Computed values

When Bi23AlGe2O40 (P1) is calculated with r2SCANh, the theoretical VBM–CBM gap is 3.71 eV.

We ran GGA-PBEsol on L12 AlCu3 and found that its theoretical VBM–CBM gap is 0.00 eV.